Ba<sub>2</sub>Mg(BO<sub>3</sub>)<sub>2</sub> (space group #166), electron carriers / r2SCAN + spin-orbit coupling / thermoelectric power at 300 K and a carrier density of 1e+18 cm⁻³ -608 μV/K / thermoelectric power at 300 K and a carrier density of 1e+19 cm⁻³ -410 μV/K / thermoelectric power at 300 K and a carrier density of 1e+20 cm⁻³ -215 μV/K / thermoelectric power at 300 K and a carrier density of 1e+21 cm⁻³ -53 μV/K
BiPdSbO6 (space group P-31c), electrons / r2SCAN + spin-orbit coupling (remark: The undoped crystal's own electrons and holes change the coefficient by 10 μV/K or more up to 10¹⁸ per cm³ at 900 K, and the second set's often at heavier doping and lower temperature too. Those values hang on the gap, and on giving electrons and holes the same relaxation time. r2SCAN usually makes a gap too narrow. HSE06 gives these bands a gap of 2.10 eV) / thermoelectric power at 300 K and a carrier density of 1e+18 cm⁻³ -709 μV/K / thermoelectric power at 300 K and a carrier density of 1e+19 cm⁻³ -510 μV/K / thermoelectric power at 300 K and a carrier density of 1e+20 cm⁻³ -311 μV/K / thermoelectric power at 300 K and a carrier density of 1e+21 cm⁻³ -112 μV/K
Na<sub>2</sub>CN<sub>2</sub> (space group #12), electron carriers / HSE06 + spin-orbit coupling / thermoelectric power at 300 K and a carrier density of 1e+18 cm⁻³ -448 μV/K / thermoelectric power at 300 K and a carrier density of 1e+19 cm⁻³ -254 μV/K / thermoelectric power at 300 K and a carrier density of 1e+20 cm⁻³ -93 μV/K / thermoelectric power at 300 K and a carrier density of 1e+21 cm⁻³ -22 μV/K
HfTiSe<sub>4</sub> (space group #10), valence-band holes / r2SCAN + spin-orbit coupling (remark: The undoped crystal's own electrons and holes change the coefficient by 10 μV/K or more up to 10¹⁹ per cm³ at 300 K, up to 10²⁰ at 600 K and up to 10²⁰ at 900 K, and the second set's often at heavier doping and lower temperature too. Those values hang on the overlap, and on giving electrons and holes the same relaxation time. r2SCAN can close a real gap. HSE06 gives these bands a gap of 0.27 eV) / thermoelectric power at 300 K and a carrier density of 1e+18 cm⁻³ 11 μV/K / thermoelectric power at 300 K and a carrier density of 1e+19 cm⁻³ 24 μV/K / thermoelectric power at 300 K and a carrier density of 1e+20 cm⁻³ 74 μV/K / thermoelectric power at 300 K and a carrier density of 1e+21 cm⁻³ 27 μV/K